ZrTiFe2Co4 (P4/mmm) was studied in DFT-r2SCAN, where its total spin moment per formula unit equals 11.41 μB.
Sc<sub>3</sub>TiRu<sub>4</sub> (#229) was studied in DFT-r2SCAN, where its total spin moment per formula unit equals 0.00 μB.
K2NiCoH6 (P-3m1, No. 164) was studied in DFT-PBEsol, where its total spin moment per formula unit equals 0.26 μB.
Within DFT-r2SCAN, ZrRuSb (F-43m) is found to have a total spin moment per formula unit of 0.00 μB.
Sm<sub>4</sub>CdZnPd<sub>2</sub>O<sub>12</sub> (#2) was studied in DFT-r2SCAN (remark: 4f moments left out), where its total spin moment per formula unit equals 0.00 μB.
Co<sub>2</sub>CrGe (#194) was studied in DFT-r2SCAN, where its total spin moment per formula unit equals 0.00 μB.
Within DFT-r2SCAN, MgPtAl2 (Fm-3m) is found to have a total spin moment per formula unit of 0.00 μB.
MgV<sub>4</sub>O<sub>9</sub> (#85) was studied in r²SCAN+U, where its total spin moment per formula unit equals 0.00 μB.
CoTi2S4 (Fd-3m) was studied in DFT-r2SCAN, where its total spin moment per formula unit equals 1.00 μB.
Within DFT-r2SCAN, NiCr4Te4 (P-43m) is found to have a total spin moment per formula unit of 15.97 μB.
KCrS<sub>2</sub> (#164) was studied in DFT-r2SCAN (remark: another spin order may be lower), where its total spin moment per formula unit equals 3.0 μB.
Li<sub>4</sub>CuAs<sub>2</sub> (#160) was studied in DFT-r2SCAN, where its total spin moment per formula unit equals 0.00 μB.
Within DFT-r2SCAN, MgAl2O4 (Cmcm) is found to have a total spin moment per formula unit of 0.00 μB.
TlVO<sub>2</sub>F<sub>2</sub> (#4) was studied in PBE+U, where its total spin moment per formula unit equals 0.00 μB.
Within DFT-r2SCAN, DyCuOTe (#129) (remark: 4f moments left out) is found to have a total spin moment per formula unit of 0.00 μB.
Within r²SCAN+rVV10, Tl<sub>2</sub>Sn<sub>2</sub>Te<sub>3</sub> (#166) is found to have a total spin moment per formula unit of 0.00 μB.